Computed values

When the (100) surface of Sr3Ta2O8 (space group I41/a) is calculated with r2SCAN meta-GGA, the surface formation energy is 0.86 J m⁻².

When the ReO3-type F3Sc(100) surface is calculated with r2SCAN meta-GGA, the surface formation energy is 0.67 J m⁻².

When the (101) surface of SmZn2Al2 (space group I4/mmm) (ending in half a plane of Sm over Al) is calculated with r2SCAN meta-GGA, the surface formation energy is 1.51 J m⁻².

We ran r2SCAN meta-GGA on the trigonal Fe8Nb3Zr(11-20) surface (space group P3m1) and found that its surface formation energy is 2.63 J m⁻².

We ran r2SCAN meta-GGA on the (110) surface of CdBeGe2N4 (space group I-4) and found that its surface formation energy is 1.72 J m⁻².

When the orthorhombic NiO3Y(100) surface is calculated with r2SCAN meta-GGA, the surface formation energy is 1.51 J m⁻².

We ran r2SCAN meta-GGA on the tetragonal Be12W(001) surface (space group I4/mmm) and found that its surface formation energy is 2.65 J m⁻².

We ran r²SCAN+rVV10 on the tetragonal Hg3Te4Zn(102) surface (space group I-42m) and found that its surface formation energy is 0.30 J m⁻².

When the (10-13) surface of Sc3Al (space group P63/mmc) is calculated with r2SCAN meta-GGA, the surface formation energy is 1.44 J m⁻².

When the orthorhombic AlOTi3(110) surface (space group Cmcm) (8.7 Å film) is calculated with r²SCAN+D3(BJ), the surface formation energy is 2.62 J m⁻².

We ran r2SCAN meta-GGA on the tetragonal B2BaIr2(001) surface (space group I4/mmm) (terminated by a half-occupied layer of Ba, with B beneath) and found that its surface formation energy is 0.89 J m⁻².

When the (102) surface of MgZnSe2 (space group I-42d) (ending in MgZnSe2 over MgZnSe2) is calculated with r²SCAN+rVV10, the surface formation energy is 0.59 J m⁻².